DFT results

crystal  symmetry  system  functional  remark  result
α-AlF3  -  electron carriers  HSE06+SOC  -  Seebeck coefficient at 900 K (doping 1e+18 per cm³) -558 μV/K; Seebeck coefficient at 900 K (doping 1e+19 per cm³) -361 μV/K; Seebeck coefficient at 900 K (doping 1e+20 per cm³) -175 μV/K
ZnC4N2H4I2  P21/m, monoclinic  valence-band holes  r2SCAN+SOC  -  Seebeck coefficient at 900 K (doping 1e+18 per cm³) 770 μV/K; Seebeck coefficient at 900 K (doping 1e+19 per cm³) 572 μV/K; Seebeck coefficient at 900 K (doping 1e+20 per cm³) 374 μV/K; Seebeck coefficient at 900 K (doping 1e+21 per cm³) 172 μV/K
bismuth sulfide (Bi2S3)  R-3c, rhombohedral  valence-band holes  r2SCAN+SOC  The undoped crystal's own electrons and holes change the coefficient by 10 μV/K or more up to 10¹⁸ per cm³ at 600 K and up to 10¹⁹ at 900 K, and the second set's often at heavier doping and lower temperature too. Those values hang on the gap, and on giving electrons and holes the same relaxation time. r2SCAN usually makes a gap too narrow. HSE06 gives these bands a gap of 0.86 eV  Seebeck coefficient at 900 K (doping 1e+18 per cm³) 236 μV/K; Seebeck coefficient at 900 K (doping 1e+19 per cm³) 328 μV/K; Seebeck coefficient at 900 K (doping 1e+20 per cm³) 169 μV/K; Seebeck coefficient at 900 K (doping 1e+21 per cm³) 69 μV/K
KZn(CO3)F  P-6c2, hexagonal  valence-band holes  r2SCAN+SOC  -  Seebeck coefficient at 900 K (doping 1e+18 per cm³) 835 μV/K; Seebeck coefficient at 900 K (doping 1e+19 per cm³) 637 μV/K; Seebeck coefficient at 900 K (doping 1e+20 per cm³) 438 μV/K; Seebeck coefficient at 900 K (doping 1e+21 per cm³) 243 μV/K
silver bismuth indium sulfide (AgBi2InS5)  Cmc21, orthorhombic  electron carriers  r2SCAN+SOC  The undoped crystal's own electrons and holes change the coefficient by 10 μV/K or more up to 10¹⁸ per cm³ at 900 K, and the second set's often at heavier doping and lower temperature too. Those values hang on the gap, and on giving electrons and holes the same relaxation time. r2SCAN usually makes a gap too narrow. HSE06 gives these bands a gap of 1.51 eV  Seebeck coefficient at 900 K (doping 1e+18 per cm³) -491 μV/K; Seebeck coefficient at 900 K (doping 1e+19 per cm³) -457 μV/K; Seebeck coefficient at 900 K (doping 1e+20 per cm³) -268 μV/K; Seebeck coefficient at 900 K (doping 1e+21 per cm³) -107 μV/K
CIPS (CuInP2S6)  Cc, monoclinic  valence-band holes  r2SCAN+SOC  -  Seebeck coefficient at 900 K (doping 1e+18 per cm³) 774 μV/K; Seebeck coefficient at 900 K (doping 1e+19 per cm³) 576 μV/K; Seebeck coefficient at 900 K (doping 1e+20 per cm³) 378 μV/K; Seebeck coefficient at 900 K (doping 1e+21 per cm³) 184 μV/K
Bi2OSe2  Cmc21, orthorhombic  electron carriers  HSE06+SOC  -  Seebeck coefficient at 900 K (doping 1e+18 per cm³) -427 μV/K; Seebeck coefficient at 900 K (doping 1e+19 per cm³) -285 μV/K; Seebeck coefficient at 900 K (doping 1e+20 per cm³) -138 μV/K
Cs3(B12H12)Cl  R-3m, rhombohedral  valence-band holes  HSE06+SOC  -  Seebeck coefficient at 900 K (doping 1e+18 per cm³) 828 μV/K; Seebeck coefficient at 900 K (doping 1e+19 per cm³) 630 μV/K; Seebeck coefficient at 900 K (doping 1e+20 per cm³) 431 μV/K; Seebeck coefficient at 900 K (doping 1e+21 per cm³) 230 μV/K
lead zirconium titanium oxide (Pb2ZrTiO6)  P4mm, tetragonal  electron carriers  r2SCAN+SOC  -  Seebeck coefficient at 900 K (doping 1e+18 per cm³) -694 μV/K; Seebeck coefficient at 900 K (doping 1e+19 per cm³) -497 μV/K; Seebeck coefficient at 900 K (doping 1e+20 per cm³) -309 μV/K; Seebeck coefficient at 900 K (doping 1e+21 per cm³) -143 μV/K
monoclinic InSe  C2/m, monoclinic  electron carriers  r2SCAN+SOC  -  Seebeck coefficient at 900 K (doping 1e+18 per cm³) -628 μV/K; Seebeck coefficient at 900 K (doping 1e+19 per cm³) -432 μV/K; Seebeck coefficient at 900 K (doping 1e+20 per cm³) -252 μV/K; Seebeck coefficient at 900 K (doping 1e+21 per cm³) -122 μV/K
β-Li3TaO4  C2/c, monoclinic  valence-band holes  r2SCAN+SOC  -  Seebeck coefficient at 900 K (doping 1e+18 per cm³) 897 μV/K; Seebeck coefficient at 900 K (doping 1e+19 per cm³) 698 μV/K; Seebeck coefficient at 900 K (doping 1e+20 per cm³) 500 μV/K; Seebeck coefficient at 900 K (doping 1e+21 per cm³) 304 μV/K
SrAgScTe3  P21/m  electrons  HSE06+SOC  -  Seebeck coefficient at 900 K (doping 1e+18 per cm³) -449 μV/K; Seebeck coefficient at 900 K (doping 1e+19 per cm³) -370 μV/K; Seebeck coefficient at 900 K (doping 1e+20 per cm³) -180 μV/K; Seebeck coefficient at 900 K (doping 1e+21 per cm³) -48 μV/K
La2O2(CO3)  Ama2  electrons  HSE06+SOC  -  Seebeck coefficient at 900 K (doping 1e+18 per cm³) -714 μV/K; Seebeck coefficient at 900 K (doping 1e+19 per cm³) -516 μV/K; Seebeck coefficient at 900 K (doping 1e+20 per cm³) -319 μV/K; Seebeck coefficient at 900 K (doping 1e+21 per cm³) -130 μV/K
Sr4Bi2O  P21/m  holes  r2SCAN+SOC  The undoped crystal's own electrons and holes change the coefficient by 10 μV/K or more up to 10¹⁹ per cm³ at 600 K and up to 10²⁰ at 900 K, and the second set's often at heavier doping and lower temperature too. Those values, of which some even have their sign reversed, hang on the gap, and on giving electrons and holes the same relaxation time. r2SCAN usually makes a gap too narrow. HSE06 gives these bands a gap of 0.14 eV  Seebeck coefficient at 900 K (doping 1e+18 per cm³) -88 μV/K; Seebeck coefficient at 900 K (doping 1e+19 per cm³) 58 μV/K; Seebeck coefficient at 900 K (doping 1e+20 per cm³) 194 μV/K; Seebeck coefficient at 900 K (doping 1e+21 per cm³) 65 μV/K
Sr2ZnS3  Pnma  holes  r2SCAN+SOC  -  Seebeck coefficient at 900 K (doping 1e+18 per cm³) 729 μV/K; Seebeck coefficient at 900 K (doping 1e+19 per cm³) 531 μV/K; Seebeck coefficient at 900 K (doping 1e+20 per cm³) 334 μV/K; Seebeck coefficient at 900 K (doping 1e+21 per cm³) 153 μV/K
Be2Sn2AsP3  C2, monoclinic  electron carriers  r2SCAN+SOC  The undoped crystal's own electrons and holes change the coefficient by 10 μV/K or more up to 10¹⁸ per cm³ at 900 K, and the second set's often at heavier doping and lower temperature too. Those values hang on the gap, and on giving electrons and holes the same relaxation time. r2SCAN usually makes a gap too narrow. HSE06 gives these bands a gap of 1.44 eV  Seebeck coefficient at 900 K (doping 1e+18 per cm³) -606 μV/K; Seebeck coefficient at 900 K (doping 1e+19 per cm³) -426 μV/K; Seebeck coefficient at 900 K (doping 1e+20 per cm³) -240 μV/K; Seebeck coefficient at 900 K (doping 1e+21 per cm³) -116 μV/K
gallium vanadium oxide (Ga3VO7)  R3m, rhombohedral  electron carriers  r2SCAN+SOC  The electrons are so heavy that they may hop rather than move in bands, which the calculation assumes  Seebeck coefficient at 900 K (doping 1e+18 per cm³) -884 μV/K; Seebeck coefficient at 900 K (doping 1e+19 per cm³) -685 μV/K; Seebeck coefficient at 900 K (doping 1e+20 per cm³) -487 μV/K; Seebeck coefficient at 900 K (doping 1e+21 per cm³) -286 μV/K
Sr2ZnMoO6  I4/m  holes  r2SCAN+SOC  -  Seebeck coefficient at 900 K (doping 1e+18 per cm³) 835 μV/K; Seebeck coefficient at 900 K (doping 1e+19 per cm³) 636 μV/K; Seebeck coefficient at 900 K (doping 1e+20 per cm³) 438 μV/K; Seebeck coefficient at 900 K (doping 1e+21 per cm³) 240 μV/K
CdZnTeSe  I212121, orthorhombic  electron carriers  r2SCAN+SOC  -  Seebeck coefficient at 900 K (doping 1e+18 per cm³) -361 μV/K; Seebeck coefficient at 900 K (doping 1e+19 per cm³) -180 μV/K; Seebeck coefficient at 900 K (doping 1e+20 per cm³) -68 μV/K
Li3In2(PO4)3  R-3, rhombohedral  valence-band holes  r2SCAN+SOC  The holes are so heavy that they may hop rather than move in bands, which the calculation assumes  Seebeck coefficient at 900 K (doping 1e+18 per cm³) 854 μV/K; Seebeck coefficient at 900 K (doping 1e+19 per cm³) 656 μV/K; Seebeck coefficient at 900 K (doping 1e+20 per cm³) 458 μV/K; Seebeck coefficient at 900 K (doping 1e+21 per cm³) 261 μV/K
SrTiSi2O7  Cmcm, orthorhombic  electron carriers  HSE06+SOC  -  Seebeck coefficient at 900 K (doping 1e+18 per cm³) -803 μV/K; Seebeck coefficient at 900 K (doping 1e+19 per cm³) -604 μV/K; Seebeck coefficient at 900 K (doping 1e+20 per cm³) -406 μV/K; Seebeck coefficient at 900 K (doping 1e+21 per cm³) -204 μV/K
Sr5CaTe6  C2/m  holes  HSE06+SOC  -  Seebeck coefficient at 900 K (doping 1e+18 per cm³) 605 μV/K; Seebeck coefficient at 900 K (doping 1e+19 per cm³) 408 μV/K; Seebeck coefficient at 900 K (doping 1e+20 per cm³) 218 μV/K; Seebeck coefficient at 900 K (doping 1e+21 per cm³) 75 μV/K
Zr2RuPtSb2  I-42d  holes  r2SCAN+SOC  The undoped crystal's own electrons and holes change the coefficient by 10 μV/K or more up to 10¹⁸ per cm³ at 900 K, and the second set's often at heavier doping and lower temperature too. Those values hang on the gap, and on giving electrons and holes the same relaxation time. HSE06 gives these bands a gap of 1.59 eV  Seebeck coefficient at 900 K (doping 1e+18 per cm³) 776 μV/K; Seebeck coefficient at 900 K (doping 1e+19 per cm³) 594 μV/K; Seebeck coefficient at 900 K (doping 1e+20 per cm³) 398 μV/K; Seebeck coefficient at 900 K (doping 1e+21 per cm³) 213 μV/K
Ag2HgGeTe3S  Cm, monoclinic  electron carriers  HSE06+SOC  -  Seebeck coefficient at 900 K (doping 1e+18 per cm³) -399 μV/K; Seebeck coefficient at 900 K (doping 1e+19 per cm³) -316 μV/K; Seebeck coefficient at 900 K (doping 1e+20 per cm³) -172 μV/K
Cu2MgSiSe4  Pmn21  electrons  r2SCAN+SOC  -  Seebeck coefficient at 900 K (doping 1e+18 per cm³) -452 μV/K; Seebeck coefficient at 900 K (doping 1e+19 per cm³) -266 μV/K; Seebeck coefficient at 900 K (doping 1e+20 per cm³) -150 μV/K; Seebeck coefficient at 900 K (doping 1e+21 per cm³) -98 μV/K
BaSr2MgSi2O8  P-3m1, trigonal  valence-band holes  HSE06+SOC  -  Seebeck coefficient at 900 K (doping 1e+18 per cm³) 855 μV/K; Seebeck coefficient at 900 K (doping 1e+19 per cm³) 657 μV/K; Seebeck coefficient at 900 K (doping 1e+20 per cm³) 459 μV/K; Seebeck coefficient at 900 K (doping 1e+21 per cm³) 261 μV/K
Sr(OH)Cl·4H2O  P-1, triclinic  electron carriers  HSE06+SOC  -  Seebeck coefficient at 900 K (doping 1e+18 per cm³) -550 μV/K; Seebeck coefficient at 900 K (doping 1e+19 per cm³) -353 μV/K; Seebeck coefficient at 900 K (doping 1e+20 per cm³) -169 μV/K
ZnIn2SnP4  I-42m  electrons  HSE06+SOC  -  Seebeck coefficient at 900 K (doping 1e+18 per cm³) -386 μV/K; Seebeck coefficient at 900 K (doping 1e+19 per cm³) -215 μV/K; Seebeck coefficient at 900 K (doping 1e+20 per cm³) -138 μV/K
lanthanum zirconium sulfide (La2ZrS5)  Pnma, orthorhombic  valence-band holes  HSE06+SOC  -  Seebeck coefficient at 900 K (doping 1e+18 per cm³) 612 μV/K; Seebeck coefficient at 900 K (doping 1e+19 per cm³) 416 μV/K; Seebeck coefficient at 900 K (doping 1e+20 per cm³) 233 μV/K; Seebeck coefficient at 900 K (doping 1e+21 per cm³) 101 μV/K
barium gold antimonide (BaAuSb)  P63/mmc, hexagonal  electron carriers  r2SCAN+SOC  The undoped crystal's own electrons and holes change the coefficient by 10 μV/K or more up to 10¹⁹ per cm³ at 300 K, up to 10²⁰ at 600 K and up to 10²⁰ at 900 K, and the second set's often at heavier doping and lower temperature too. Those values, of which some even have their sign reversed, hang on the overlap, and on giving electrons and holes the same relaxation time. r2SCAN can close a real gap  Seebeck coefficient at 900 K (doping 1e+18 per cm³) -21 μV/K; Seebeck coefficient at 900 K (doping 1e+19 per cm³) -25 μV/K; Seebeck coefficient at 900 K (doping 1e+20 per cm³) -60 μV/K; Seebeck coefficient at 900 K (doping 1e+21 per cm³) -89 μV/K
Zn5TeSe4  I-4m2, tetragonal  electron carriers  r2SCAN+SOC  -  Seebeck coefficient at 900 K (doping 1e+18 per cm³) -376 μV/K; Seebeck coefficient at 900 K (doping 1e+19 per cm³) -191 μV/K; Seebeck coefficient at 900 K (doping 1e+20 per cm³) -68 μV/K
barium strontium sulfide (Ba3SrS4)  Cmmm, orthorhombic  valence-band holes  HSE06+SOC  -  Seebeck coefficient at 900 K (doping 1e+18 per cm³) 785 μV/K; Seebeck coefficient at 900 K (doping 1e+19 per cm³) 587 μV/K; Seebeck coefficient at 900 K (doping 1e+20 per cm³) 391 μV/K; Seebeck coefficient at 900 K (doping 1e+21 per cm³) 206 μV/K